Sr2GaIrAsO3 in P4/nmm by r²SCAN => enthalpy of formation -2.07 eV per atom
ScPt2Cu in P4/mmm, tetragonal by r²SCAN => enthalpy of formation -0.95 eV per atom
BeTe in P42/mnm, tetragonal by PBEsol => enthalpy of formation -0.28 eV per atom
HfZrTeSe in Pm, monoclinic, 1 + 1 superlattice by MS-PBEl (remark: doubtful: it includes the strain energy of another functional's geometry) => enthalpy of formation -0.95 eV per atom